DFT results

Formula  Space group  Case  Theory  Remark  Result
ScPSe3S  P-1  Se vacancy, site 2i at 0.12 0.54 0.79, in the growth that favours it most  r2SCAN+rVV10 with HSE06 band edges  further charges may be stable  formation energy E_f of the defect with charge +2 for a Fermi level at the top of the valence band 0.25 eV; formation energy E_f of the defect with charge +1 for a Fermi level at the top of the valence band 0.41 eV; formation energy E_f of the defect with charge 0 for a Fermi level at the top of the valence band 0.96 eV
LiScB4H16  Ccc2  -  r²SCAN  -  B–H nearest-neighbor distance 1.20 angstrom; Li–H nearest-neighbor distance 1.92 angstrom; Sc–H nearest-neighbor distance 2.08 angstrom